Simulation summary

| Compound | System | Method | Remark | Result |
|---|---|---|---|---|
| PdTe/Ge (110) interface | - | r2SCAN with HSE06 band edges | this method failed its lab check | n-type barrier height 0.66 eV; p-type barrier height -0.01 eV |
| amorphous Nb0.6Hf0.4O2.3 on Si | - | r2SCAN with hybrid band edges | a learned potential made the glass; this method failed its lab check | conduction band step from Si to Nb0.6Hf0.4O2.3 0.234 eV; valence band step from Nb0.6Hf0.4O2.3 to Si 3.859 eV |
| monoclinic Ir4Si5 (100) on cubic InAs (110) | - | r2SCAN+rVV10 with HSE06 band edges | this method failed a lab check: a barrier's change between two metals on one substrate | n-type barrier height -0.25 eV; p-type barrier height 0.55 eV |
| NbRh/InAlP2 (001) interface | - | r2SCAN with HSE06 band edges | this method failed its lab check | n-type barrier height 1.01 eV; p-type barrier height 1.22 eV |
| tetragonal ZrSiS (001) on orthorhombic Zn2SnO4 (100) [spinel (110)] | - | r2SCAN+rVV10 with HSE06 band edges | this method failed a lab check: a barrier's change between two metals on one substrate | n-type barrier height 0.439 eV; p-type barrier height 2.38 eV |
| tetragonal MnGa (001) on tetragonal ThOS (001) | - | r2SCAN+rVV10 with HSE06 band edges | this method failed a lab check: a barrier's change between two metals on one substrate | n-type barrier height -0.30 eV; p-type barrier height 2.14 eV |
| Te in place of Ge at the interface of NiGe(010) on Ge(001) | 1.55×10¹⁴ per cm² | r2SCAN | the Fermi level reaches a band edge; a lone dopant may differ; an idealized interface; this method failed its lab check | electron barrier height 0.07 eV; p-type SBH 0.29 eV |
| hexagonal C (0001) on rhombohedral Ba3Nb2O8 (0001) | - | r2SCAN+rVV10 with HSE06 band edges | this method failed a lab check: a barrier's change between two metals on one substrate | n-type barrier height 4.70 eV; p-type barrier height 1.49 eV |
| bcc W (111) on hexagonal BN (0001) | - | r2SCAN+rVV10 with HSE06 band edges | this method failed a lab check: a barrier's change between two metals on one substrate | n-type barrier height 2.23 eV; p-type barrier height 3.29 eV |
| NbPt2/AlGaAs2 (001) interface | - | r2SCAN with HSE06 band edges | this method failed its lab check | n-type barrier height 0.79 eV; p-type barrier height 0.95 eV |
| Ga (010) contact to 1L-GeS | - | r2SCAN+rVV10 with HSE06 band edges | the sheet didn't stay whole; this method failed a lab check: a barrier's change between two contacts, against spectra | n-type barrier height 0.961 eV; p-type barrier height 1.44 eV |
| tetragonal CoPt (001) on zinc-blende ZnTe (100) | - | r2SCAN+rVV10 with HSE06 band edges | this method failed a lab check: a barrier's change between two metals on one substrate | n-type barrier height 1.66 eV; p-type barrier height 0.38 eV |
| TiN (110) contact to 1L-Sb2Te3 | - | r2SCAN+rVV10 with HSE06 band edges | the sheet didn't stay whole; this method failed a lab check: a barrier's change between two contacts, against spectra | n-type barrier height -0.387 eV; p-type barrier height 1.12 eV |
| VN on GaAs(001) | - | r2SCAN with HSE06 band edges | this method failed a lab check: a barrier's change between two contacts on one III–V crystal; this method failed a lab check: a barrier's change between two nitrides or other such compounds on Si or Ge | n-type barrier height 0.84 eV; p-type barrier height 0.38 eV |
| NiSi2/Si (111) interface, with B segregation | - | r2SCAN with HSE06 band edges | this method failed its lab check | n-type barrier height 1.03 eV; p-type barrier height 0.09 eV |
| Pm-3m LaPd3(110) on I4/mmm La2O2Te(103) | - | r2SCAN+rVV10 with HSE06 band edges | this method failed a lab check: a barrier's change between two metals on one substrate | n-type barrier height 1.34 eV; p-type barrier height 1.28 eV |
| Y2SiO5 (−111)–Zn (0001) interface | - | r2SCAN+rVV10 with HSE06 band edges | - | n-type barrier height 2.86 eV |
| Cmcm YSi(010) on P42/mnm GeO2(100) | - | r2SCAN+rVV10 with HSE06 band edges | this method failed a lab check: a barrier's change between two metals on one substrate | n-type barrier height -0.534 eV; p-type barrier height 4.28 eV |
| Be2Fe/AlN (0001) interface | - | r2SCAN with HSE06 band edges | this method failed its lab check | n-type barrier height 2.74 eV; p-type barrier height 2.87 eV |
| Y5Si3/Si (001) interface | - | r2SCAN with HSE06 band edges | this method failed its lab check | n-type barrier height 0.17 eV; p-type barrier height 0.95 eV |
| cubic Fe (100) on tetragonal BiOCl (001) | - | r2SCAN+rVV10 with HSE06 band edges | this method failed a lab check: a barrier's change between two metals on one substrate | n-type barrier height -0.414 eV; p-type barrier height 3.78 eV |
| Ti3Pt on CdSe(0001) | - | r2SCAN with HSE06 band edges | this method failed its lab check | n-type barrier height -0.46 eV; p-type barrier height 1.87 eV |
| I41/amd Mo2N(001) on I-4 ZnIn2Te4(100) | - | r2SCAN+rVV10 with HSE06 band edges | this method failed a lab check: a barrier's change between two metals on one substrate | n-type barrier height 0.863 eV; p-type barrier height 0.583 eV |
| PtSi/Si (001) interface, with F segregation | - | r2SCAN with HSE06 band edges | this method failed its lab check | n-type barrier height 0.72 eV; p-type barrier height 0.40 eV |
| CoSi/Si (111) interface, with Te segregation | - | r2SCAN with HSE06 band edges | this method failed its lab check | n-type barrier height 0.25 eV; p-type barrier height 0.87 eV |
| Er3Si5 on Si(111), with segregated Cl | - | r2SCAN with HSE06 band edges | this method failed its lab check; 4f levels left out | n-type barrier height 0.39 eV; p-type barrier height 0.73 eV |
| P63/mcm Hf5Al3N(10-10) on P21/c Ca3WO6(010) | - | r2SCAN+rVV10 with HSE06 band edges | this method failed a lab check: a barrier's change between two metals on one substrate | n-type barrier height 0.45 eV; p-type barrier height 4.17 eV |
| substitutional Pd on the Co site at the CoSi2(111)/Si(111) interface, type B orientation | impurity sheet density 1.95×10¹⁴ cm⁻² | HSE06 | an idealized interface; the same calculation in r2SCAN failed its lab check | electron barrier height 0.53 eV; p-type SBH 0.63 eV |
| hexagonal NbAu2 (11-20) on cubic Mg3NF3 (100) | - | r2SCAN+rVV10 with HSE06 band edges | this method failed a lab check: a barrier's change between two metals on one substrate | n-type barrier height 2.45 eV; p-type barrier height 3.03 eV |
| a-B0.8Al0.2O1.5 on Si | - | r2SCAN with hybrid band edges | a learned potential made the glass; this method failed its lab check | conduction band step from Si to B0.8Al0.2O1.5 2.571 eV; valence band step from B0.8Al0.2O1.5 to Si 5.628 eV |
| β-Ta2N (0001) on rhombohedral MoS2 (0001) | - | r2SCAN+rVV10 with HSE06 band edges | this method failed a lab check: a barrier's change between two metals on one substrate | n-type barrier height 0.61 eV; p-type barrier height 0.80 eV |
| tetragonal Nb5Ge3 (110) on rhombohedral BaTiF6 (01-12) | - | r2SCAN+rVV10 with HSE06 band edges | this method failed a lab check: a barrier's change between two metals on one substrate | n-type barrier height 0.53 eV; p-type barrier height 6.11 eV |